{"formula": "Dy3ReO7", "sg": "C222_1, #20", "xc": "DFT (r2SCAN)", "root-mean-square displacement of Dy along one axis at 0 K [Å]": 0.030, "root-mean-square displacement of Re along one axis at 0 K [Å]": 0.026, "root-mean-square displacement of O along one axis at 0 K [Å]": 0.056}
{"formula": "GaAl4Sb5", "sg": "Imm2", "xc": "r2SCAN+rVV10", "root-mean-square displacement of Ga along one axis at 0 K [Å]": 0.045, "root-mean-square displacement of Al along one axis at 0 K [Å]": 0.054, "root-mean-square displacement of Sb along one axis at 0 K [Å]": 0.039}
{"formula": "B2 HfCo", "sg": "Pm-3m", "xc": "DFT (r2SCAN)", "root-mean-square displacement of Hf along one axis at 0 K [Å]": 0.029, "root-mean-square displacement of Co along one axis at 0 K [Å]": 0.041}
{"formula": "BaThBr6", "sg": "Pmma, #51", "xc": "r2SCAN+rVV10", "root-mean-square displacement of Ba along one axis at 0 K [Å]": 0.043, "root-mean-square displacement of Th along one axis at 0 K [Å]": 0.033, "root-mean-square displacement of Br along one axis at 0 K [Å]": 0.049}
{"formula": "kesterite-type Cu2ZnGeS4", "xc": "DFT (r2SCAN)", "root-mean-square displacement of Cu along one axis at 0 K [Å]": 0.052, "root-mean-square displacement of Zn along one axis at 0 K [Å]": 0.048, "root-mean-square displacement of Ge along one axis at 0 K [Å]": 0.040, "root-mean-square displacement of S along one axis at 0 K [Å]": 0.049}
{"formula": "Cu2ZnSnSe4", "sg": "I-42m, #121", "xc": "DFT (r2SCAN)", "root-mean-square displacement of Cu along one axis at 0 K [Å]": 0.054, "root-mean-square displacement of Zn along one axis at 0 K [Å]": 0.049, "root-mean-square displacement of Sn along one axis at 0 K [Å]": 0.039, "root-mean-square displacement of Se along one axis at 0 K [Å]": 0.043}
{"formula": "CaCu2O4", "sg": "Pmna, #53", "xc": "DFT (r2SCAN)", "root-mean-square displacement of Ca along one axis at 0 K [Å]": 0.048, "root-mean-square displacement of Cu along one axis at 0 K [Å]": 0.039, "root-mean-square displacement of O along one axis at 0 K [Å]": 0.056}
{"formula": "Ca3LaP3", "sg": "P2_13, #198", "xc": "DFT (r2SCAN)", "root-mean-square displacement of Ca along one axis at 0 K [Å]": 0.053, "root-mean-square displacement of La along one axis at 0 K [Å]": 0.037, "root-mean-square displacement of P along one axis at 0 K [Å]": 0.054}
{"formula": "Tutton salt Tl2Mn(SO4)2·6H2O", "xc": "r2SCAN+U+rVV10", "root-mean-square displacement of Tl along one axis at 0 K [Å]": 0.048, "root-mean-square displacement of Mn along one axis at 0 K [Å]": 0.053, "root-mean-square displacement of H along one axis at 0 K [Å]": 0.139, "root-mean-square displacement of S along one axis at 0 K [Å]": 0.051, "root-mean-square displacement of O along one axis at 0 K [Å]": 0.076}
{"formula": "Co3Ga4", "sg": "R-3m", "xc": "DFT (r2SCAN)", "root-mean-square displacement of Co along one axis at 0 K [Å]": 0.040, "root-mean-square displacement of Ga along one axis at 0 K [Å]": 0.040}
{"formula": "double perovskite Sr2TbRuO6", "xc": "DFT (r2SCAN)", "root-mean-square displacement of Sr along one axis at 0 K [Å]": 0.042, "root-mean-square displacement of Tb along one axis at 0 K [Å]": 0.030, "root-mean-square displacement of Ru along one axis at 0 K [Å]": 0.029, "root-mean-square displacement of O along one axis at 0 K [Å]": 0.059}
{"formula": "NaB3H8", "sg": "Pmn2_1, #31", "xc": "r2SCAN+rVV10", "root-mean-square displacement of Na along one axis at 0 K [Å]": 0.086, "root-mean-square displacement of B along one axis at 0 K [Å]": 0.078, "root-mean-square displacement of H along one axis at 0 K [Å]": 0.151}
{"formula": "MgS2O6F2", "sg": "P-3, #147", "xc": "r2SCAN+rVV10", "root-mean-square displacement of Mg along one axis at 0 K [Å]": 0.055, "root-mean-square displacement of S along one axis at 0 K [Å]": 0.046, "root-mean-square displacement of O along one axis at 0 K [Å]": 0.066, "root-mean-square displacement of F along one axis at 0 K [Å]": 0.070}
{"formula": "BaPbGeO4", "sg": "P2_12_12_1, #19", "xc": "DFT (r2SCAN)", "root-mean-square displacement of Ba along one axis at 0 K [Å]": 0.038, "root-mean-square displacement of Pb along one axis at 0 K [Å]": 0.037, "root-mean-square displacement of Ge along one axis at 0 K [Å]": 0.037, "root-mean-square displacement of O along one axis at 0 K [Å]": 0.065}
{"formula": "RbCdAuS2", "sg": "Pcca", "xc": "r2SCAN+rVV10", "root-mean-square displacement of Rb along one axis at 0 K [Å]": 0.058, "root-mean-square displacement of Cd along one axis at 0 K [Å]": 0.050, "root-mean-square displacement of Au along one axis at 0 K [Å]": 0.044, "root-mean-square displacement of S along one axis at 0 K [Å]": 0.058}
{"formula": "K2NaGaP2", "sg": "Ibam, #72", "xc": "r2SCAN+rVV10", "root-mean-square displacement of K along one axis at 0 K [Å]": 0.066, "root-mean-square displacement of Na along one axis at 0 K [Å]": 0.067, "root-mean-square displacement of Ga along one axis at 0 K [Å]": 0.044, "root-mean-square displacement of P along one axis at 0 K [Å]": 0.055}